First-principles data

Task: estimate the MACE-MPA-0 (machine-learned potential) result for Ba2SrLu4O9 in R3.
Answer: cell volume V (hexagonal axes, Z = 3) 769.5 Å³

Q: What does r²SCAN give for CaLaTi2O6 in R32?
A: The cell volume V (hexagonal axes) is 353.4 Å³, the number of atoms in the cell is 30 and the volume per atom is 11.78 Å³.

Task: estimate the r²SCAN+rVV10 result for RbNaH2 in P4/nmm.
Answer: cell volume V 160.9 Å³, number of formula units Z 2 and volume per atom 20.11 Å³

Q: What does r²SCAN give for FeNiCo2Ge8 in Immm?
A: The cell volume V is 401.3 Å³ and the number of formula units Z is 2.

Q: What does r²SCAN0 give for Ca2MgO3 in P-3m1?
A: The cell volume V is 72.54 Å³, the number of formula units Z is 1 and the volume per atom is 12.09 Å³.

Task: estimate the r²SCANh result for Ag2CdSnSe2Te2 in C2.
Answer: cell volume V (Z = 2) 490.9 Å³ and volume per atom 30.68 Å³

Task: estimate the DFT-LDA result for baddeleyite-type TiO2 in P2_1/c.
Answer: cell volume V (12 atoms) 111.6 Å³

Q: What does PET-OMAD-S (machine-learned potential) give for WMoGe2Si2 in Cmmm?
A: The cell volume V is 169.2 Å³ and the number of formula units Z is 2.

Task: estimate the r²SCAN result for Mo3BC in Cmcm.
Answer: cell volume V 231.8 Å³, number of atoms in the cell 20 and volume per atom 11.59 Å³

Q: What does r²SCAN give for Fe5TiO8 in R-3m?
A: The cell volume V (hexagonal axes, Z = 3) is 444.8 Å³.

Q: What does r²SCAN give for Ca2Pd2Ga in C2/c?
A: The cell volume V (Z = 4) is 426.5 Å³ and the volume per atom is 21.32 Å³.

Task: estimate the GGA-PBEsol result for Ge3Sn2Se2Te3 in C2/m.
Answer: cell volume V 520.9 Å³ and number of atoms in the cell 20